Computed values

When the (100) surface of CoNiInSb (P21) (4.9 Å film) is calculated with r²SCAN+SOC, the E_surf is 0.52 J m⁻². When the (100) surface of Ca3CdTe4 (P-43m) is calculated with r²SCAN, the E_surf is 0.43 J m⁻². We ran MACE-MPA-0 (machine-learned potential) on the (110) face of GdAg₂ (I4/mmm) (13.0 Å film) and found that its E_surf is 0.79 J m⁻². When the (001) face of CsAu₉Ga₁₆ (P4/mmm) is calculated with r²SCAN+rVV10, the E_surf is 0.43 J m⁻². We ran r²SCAN on the (112) face of D022 TaNi₃ (top layer TaNi₃, then TaNi₃) and found that its E_surf is 2.57 J m⁻². When the (102) face of Sr₂IrO₅ (Pnma) is calculated with r²SCAN+rVV10, the E_surf is 1.07 J m⁻². When the (001) face of NiBiSe (P2₁3) (12.3 Å film) is calculated with HISS (remark: doubtful: it includes the strain energy of another functional's geometry), the E_surf is 0.45 J m⁻². When the (100) face of Nb₆MoMn (I4/mmm) (top layer Nb₆MoMn, then Nb₆MoMn) is calculated with r²SCAN, the E_surf is 2.34 J m⁻². We ran r²SCAN on the (101̄4) face of Ba₂SbBr (R3̄m) and found that its E_surf is 0.30 J m⁻². When the (001) face of Ta₃WMo₈ (Immm) (9.5 Å film) is calculated with PET-OMat-S (machine-learned potential), the E_surf is 3.38 J m⁻². When the (331) face of ZrRhBi (F4̄3m) is calculated with r²SCAN (remark: may be polar), the E_surf is 1.66 J m⁻². We ran r²SCAN+rVV10 on the (010) surface of CaPb2Te3 (Immm) (9.6 Å film) and found that its E_surf is 0.41 J m⁻². When the (112̄0) face of V₃AgS₆ (R3̄) (5.5 Å film) is calculated with PET-OMat-S (machine-learned potential) (remark: doubtful: the cells may differ in a second way, such as a distortion that only some of them made, so their differences needn't come from the stated change), the E_surf is 0.26 J m⁻². When the (001) surface of Sr5Se4Te (I4/m) (6.3 Å film) is calculated with MACE-MPA-0 (machine-learned potential), the E_surf is 0.31 J m⁻². We ran r²SCAN on the (201) face of HfNi₄As₂ (P4₂/mnm) (no spin) and found that its E_surf is 1.57 J m⁻². We ran r²SCAN on the (031) face of Ti₄Mo₂Si₅ (Ibam) and found that its E_surf is 2.24 J m⁻². When the (0001) face of SrHg₃ (P6₃/mmc) (top layer SrHg₃, then SrHg₃) is calculated with r²SCAN, the E_surf is 0.50 J m⁻². When the (010) face of Ca₂YIrO₆ (P2₁/c) (top layer O, then O) is calculated with r²SCAN, the E_surf is 1.46 J m⁻². We ran r²SCAN on the (001) surface of Na2Cu2ZrS4 (C2/m) (19.5 Å film) and found that its E_surf is 0.34 J m⁻². When the (102) face of BeAl₂C₂ (I4̄2d) is calculated with r²SCAN, the E_surf is 2.22 J m⁻². We ran r²SCAN+U on the (001) surface of Sc2V4O9 (P2/c) (ending in V over 3 O and Sc) and found that its E_surf is 1.61 J m⁻². When the (110) face of ordered Sr₁.₅Ca₀.₅Zn (P4mm) (8.1 Å film) is calculated with MACE-MPA-0 (machine-learned potential), the E_surf is 0.42 J m⁻². When the (101) face of BeAl₂SiN₄ (I4̄2m) is calculated with r²SCAN+rVV10, the E_surf is 3.28 J m⁻². When the (001) face of Ba₂VO₄ (I4/mmm) (19.9 Å film) is calculated with LDA (remark: doubtful), the E_surf is 0.57 J m⁻².